DFT results

| formula | space group | theory | remark | result |
|---|---|---|---|---|
| TaTiMnO₆ | #102 | r2SCAN+U | has imaginary modes | frequency of the most unstable phonon mode -103 cm^-1; highest lattice vibrational frequency 816 cm^-1 |
| NaUO₅B | #57 | r²SCAN | has imaginary modes | frequency of the most unstable phonon mode -42 cm^-1; highest lattice vibrational frequency 1408 cm^-1; highest LO phonon frequency at Γ 1408 cm^-1 |
| lanthanum zinc titanate | #148 | r²SCAN | has imaginary modes | frequency of the most unstable phonon mode -31 cm^-1; highest lattice vibrational frequency 721 cm^-1 |
| Fe₂NdBaO₅ | #123 | r2SCAN+U | has imaginary modes | frequency of the most unstable phonon mode -435 cm^-1; highest lattice vibrational frequency 660 cm^-1; highest LO phonon frequency at Γ 603 cm^-1 |
| SrSnF4 | P4/nmm | r2SCAN+rVV10 | has imaginary modes | frequency of the most unstable phonon mode -71 cm^-1; highest lattice vibrational frequency 486 cm^-1; highest LO phonon frequency at Γ 480 cm^-1 |
| FeGeOTe | P212121 | r²SCAN | has imaginary modes | frequency of the most unstable phonon mode -45 cm^-1 |
| PdCuBaF₆ | #5 | r²SCAN | has imaginary modes | frequency of the most unstable phonon mode -33 cm^-1; highest lattice vibrational frequency 489 cm^-1; highest LO phonon frequency at Γ 489 cm^-1 |
| yttrium metaborate | #72 | r²SCAN | has imaginary modes | frequency of the most unstable phonon mode -62 cm^-1; highest lattice vibrational frequency 1547 cm^-1; highest LO phonon frequency at Γ 1544 cm^-1 |